MgGeTe₂ [R3̄m], substitutional nitrogen impurity at the tellurium site; HSE06; acceptor ionization energy (0/-): 0.00 eV; E_CBM - E(0/-): 0.63 eV
Sr₃ZnPtO₆ [R3̄c], zinc-on-platinum antisite defect; r2SCAN with HSE06 band edges (remark: further charges may be stable); E(-/2-) - E_VBM: 1.32 eV; E_CBM - E(-/2-): 3.07 eV
Cu₃AsS₄ [Pmn2₁], native copper interstitial; r2SCAN with HSE06 band edges; E(+/0) - E_VBM: 0.67 eV; donor ionization energy (+/0): 0.27 eV; acceptor ionization energy (0/-): 0.76 eV; E_CBM - E(0/-): 0.18 eV
α-cristobalite GeO₂, substitutional aluminum impurity at the germanium site; r2SCAN with HSE06 band edges (remark: further charges may be stable); acceptor ionization energy (0/-): 2.38 eV; E_CBM - E(0/-): 3.07 eV
Si-I, nitrogen-carbon pair (Nᵢ–C(Si)); HSE06; E(+/0) - E_VBM: 0.43 eV; donor ionization energy (+/0): 0.71 eV; acceptor ionization energy (0/-): 0.97 eV; E_CBM - E(0/-): 0.17 eV
SrLaAsSe [R3m], hydrogen in an interstitial position; r2SCAN+rVV10 with HSE06 band edges; E(+/-) - E_VBM: 1.12 eV; E_CBM - E(+/-): 0.25 eV
α-Al₂O₃, substitutional rhodium impurity at the aluminum site; DD-RSH-CAM (remark: further charges may be stable); E(4+/3+) - E_VBM: 0.56 eV; E_CBM - E(4+/3+): 9.49 eV; E(3+/2+) - E_VBM: 0.98 eV; E_CBM - E(3+/2+): 9.08 eV; E(2+/+) - E_VBM: 1.05 eV; E_CBM - E(2+/+): 9.00 eV
Sr₂MgSb₂ [Cmc2₁], missing antimony atom, site 4a at 0 0.44 0.79; r2SCAN+rVV10 with HSE06 band edges; E(2+/+) - E_VBM: 0.46 eV; E_CBM - E(2+/+): 0.90 eV; E(+/0) - E_VBM: 1.26 eV; donor ionization energy (+/0): 0.10 eV
BiSbTe₃ [R3m], missing bismuth atom; r2SCAN+rVV10 with HSE06 band edges (remark: further charges may be stable); E(+/3-) - E_VBM: 0.06 eV; E_CBM - E(+/3-): 0.58 eV
Ga₄TiO₈ [C2/m], missing oxygen atom, site 4i at 0.17 0 0.22; HSE06 (remark: further charges may be stable); E(2+/0) - E_VBM: 3.67 eV; E_CBM - E(2+/0): 0.59 eV
MgAl₂O₄ spinel, missing aluminum atom; HSE06; E(2-/3-) - E_VBM: 2.61 eV; E_CBM - E(2-/3-): 4.57 eV
CsKZrS₃ [C2/c], substitutional barium impurity at the cesium site; r2SCAN+rVV10 with HSE06 band edges (remark: further charges may be stable); E(+/0) - E_VBM: 2.25 eV; donor ionization energy (+/0): 0.75 eV
K₂Te₃ [Pnma], substitutional antimony impurity at the tellurium site, site 4c at 0.38 0.25 0.19; HSE06; acceptor ionization energy (0/-): 0.91 eV; E_CBM - E(0/-): 0.35 eV
rhombohedral LaAlO₃ [R3̄c], vacancy-hafnium pair (v(O)–Hf(Al)); r²SCAN; E(3+/2+) - E_VBM: 2.09 eV; E(2+/+) - E_VBM: 2.75 eV; E(+/0) - E_VBM: 4.15 eV; acceptor ionization energy (0/-): 4.30 eV
Y3ScO6 [Ia-3], Mg on Sc's site; r2SCAN with HSE06 band edges; acceptor ionization energy (0/-): 1.01 eV; E_CBM - E(0/-): 4.35 eV
RbZn₂(HPO₄)(PO₄) [P1̄], substitutional chlorine impurity at the oxygen site, site 2i at 0.46 0.73 0.98; r2SCAN with HSE06 band edges; E(+/-) - E_VBM: 3.65 eV; E_CBM - E(+/-): 2.31 eV
SrWO₄ [P4/nbm], hydrogen in an interstitial position; DD-RSH-CAM; E(+/0) - E_VBM: 5.13 eV; donor ionization energy (+/0): 2.00 eV; acceptor ionization energy (0/-): 5.73 eV; E_CBM - E(0/-): 1.40 eV
Ag₂CdSiTe₄ [I4̄2m], missing silver atom; HSE06; acceptor ionization energy (0/-): 0.04 eV; E_CBM - E(0/-): 1.07 eV
Ge₂SiAs₃ [C2/m], substitutional sulfur impurity at the arsenic site, site 4i at 0.34 0 0.33; r2SCAN+rVV10 with HSE06 band edges; E(+/0) - E_VBM: 1.06 eV; donor ionization energy (+/0): 0.04 eV
double perovskite Sr₂SmSbO₆, substitutional lithium impurity at the strontium site; r2SCAN with HSE06 band edges (remark: 4f levels left out); acceptor ionization energy (0/-): 1.09 eV; E_CBM - E(0/-): 4.54 eV
Ca4SiN4 [P21/c], P on Si's site; DD-RSH-CAM; E(+/0) - E_VBM: 2.89 eV; donor ionization energy (+/0): 0.03 eV
ordered Mg₀.₈Hg₀.₂S [R3m], hydrogen in an interstitial position; r2SCAN with HSE06 band edges; E(+/-) - E_VBM: 1.61 eV; E_CBM - E(+/-): 0.67 eV
CaMg₃GeN₄ [Cm], missing nitrogen atom, site 2a at 0.73 0 0.33; r2SCAN with HSE06 band edges (remark: further charges may be stable); E(3+/2+) - E_VBM: 0.05 eV; E_CBM - E(3+/2+): 2.27 eV; E(2+/+) - E_VBM: 0.33 eV; E_CBM - E(2+/+): 2.00 eV; E(+/0) - E_VBM: 2.30 eV; donor ionization energy (+/0): 0.02 eV
BiAl₂Se₄ [P4/nnc], hydrogen in an interstitial position; HSE06; E(+/-) - E_VBM: 2.01 eV; E_CBM - E(+/-): 1.01 eV
chalcopyrite CdSnP2 [I-42d], In on Cd's site; r2SCAN+rVV10 with HSE06 band edges (remark: further charges may be stable); E(+/0) - E_VBM: 1.19 eV; donor ionization energy (+/0): 0.01 eV
CaBi₂O₄ [C2/m], native oxygen interstitial; r2SCAN with HSE06 band edges; E(2+/0) - E_VBM: 0.74 eV; E_CBM - E(2+/0): 2.17 eV; acceptor ionization energy (0/-): 1.38 eV; E_CBM - E(0/-): 1.53 eV; E(-/2-) - E_VBM: 1.50 eV; E_CBM - E(-/2-): 1.42 eV
Rh₂O₃(II), copper in an interstitial position; HSE06; E(+/0) - E_VBM: 0.87 eV; donor ionization energy (+/0): 1.67 eV
TiSn₇O₁₆ [Immm], substitutional niobium impurity at the titanium site; r2SCAN with HSE06 band edges (remark: further charges may be stable); E(+/0) - E_VBM: 2.62 eV
SrTiO₃ [R3̄c], titanium-on-strontium antisite defect; r2SCAN with HSE06 band edges (remark: further charges may be stable; By its imaginary polar vibration the perfect crystal would distort at 0 K, and these numbers are for the undistorted form); E(2+/+) - E_VBM: 2.70 eV
ZrSiO₄ [I4₁/amd], missing silicon atom; r²SCAN (remark: v_Si(0) can rearrange into a lower defect; the host may rearrange around v_Si(0); the host may rearrange around v_Si(-1); v_Si can rearrange into a lower defect); acceptor ionization energy (0/-): 1.46 eV
CaMg₃SiN₄ [I4₁/a], missing magnesium atom, site 16f at 0.02 0.09 0.06; r2SCAN with HSE06 band edges; E(-/2-) - E_VBM: 1.43 eV; E_CBM - E(-/2-): 2.28 eV
monoclinic HfO2 [P21/c], S on O's site next to W on Hf's site; PBE0 (remark: some electrons of S_O–W_Hf(-3) may be the host's own; a level of S_O–W_Hf may be missing); E(-/3-) - E_VBM: 5.77 eV